1. Mg3Cu2Sn3 (P3m1): r2SCAN heat of formation -0.12 eV per atom
2. Hg₂SCN (Cm): r2SCAN, of the electrons alone optical anisotropy Δn 1.988, optical index n 2.999